First-principles data

K2Pb2Ti2O7 [P-3] | r2SCAN | ΔE_hull 0.0 meV atom⁻¹ | cohesion energy 5.22 eV per atom | density 4.75 g/cm3 | heat of formation with spin-orbit effects included -2.370 eV per atom
monoclinic Sr3LaY2Te6 [C2/m] | r2SCAN+rVV10 | average QTAIM charge of Sr 1.41 e | average QTAIM charge of La 1.53 e | average QTAIM charge of Y 1.72 e | average QTAIM charge of Te -1.53 e